We ran r²SCAN on NaB3O5 (Cc, #9) and found that its magnetic moment is 0.00 μB per atom.

We ran GGA-PBEsol on vanadium on the tantalum site in TaRu3 (Pm-3m, #221) (site fraction 1/8) and found that its substitution energy is 0.48 eV.

We ran GGA-PBE on L12 TiCo3 (Pm-3m) and found that its density of states within about 0.2 eV of the Fermi level is 1.126 states/eV per atom, its mean Fermi velocity is 2.415 10⁵ m/s, its spin polarisation near the Fermi level is -75.06 % and its largest spin moment on one atom is 1.081 μB.

We ran PET-OMAD-S (machine-learned potential) on cubic Laves phase ZrMo2 (remark: without LO-TO splitting) and found that its highest zone-center phonon is 318 cm⁻¹.

When RhSeCl (P63mc) is calculated with r2SCAN+rVV10, the density is 5.78 g/cm³, the energy above competing phases is -52 meV/atom and the cohesive energy is 4.04 eV/atom.

When Ni3Al (Fm-3m, #225) is calculated with LDA, the density of states within about 0.2 eV of the Fermi level is 0.668 states/eV per atom and the mean Fermi velocity is 3.257 10⁵ m/s.

We ran r²SCAN on Ga2HfTe4 (R-3m) and found that its volume is 32.0 Å³ per atom.

When Pt_Co in α-Co (P6_3/mmc, #194) (6.25% Pt substitution) is calculated with GGA-PBEsol, the density of states within about 0.4 eV of the Fermi level is 0.966 states/eV per atom, the spin polarisation near the Fermi level is -48.80 %, the net spin moment of the cell is 24.27 μB and the largest spin moment on one atom is 1.628 μB.

When Li6MgTiN4 (P-43m, #215) is calculated with HSE, the theoretical least direct gap is 4.49 eV.

When antifluorite Li2Se is calculated with GGA-PBEsol, the shear modulus (Hill average) is 26.98 GPa, the Young's modulus (Hill average) is 64.54 GPa, the elastic constant C11 is 68.46 GPa, the elastic constant C12 is 18.86 GPa and the elastic constant C44 is 28.54 GPa.

When Sr2BiSbO6 (R-3, #148) is calculated with a calculation of effective masses (r2SCAN on HSE06's structure, without spin-orbit coupling), the hole mass in the lightest direction is 1.16 mₑ, the hole mass in the heaviest direction is 1.18 mₑ, the holes' distance to the next band at their edge is 1.25 eV, the electrons' least distance to the next band, among the states near their edge is 1.57 eV and the holes' least distance to the next band, among the states near their edge is 1.18 eV.

When Cs2NaMoF6 (Fm-3m, #225) (gap: HSE06, wavelength: 589, thickness: 500) is calculated with r2SCAN with independent particles and HSE06's gap, where absorption reaches 1 per μm (remark: by direct transitions alone, 0.10 eV above the indirect gap), the photon energy at which absorption reaches 1 per μm is 4.62 eV.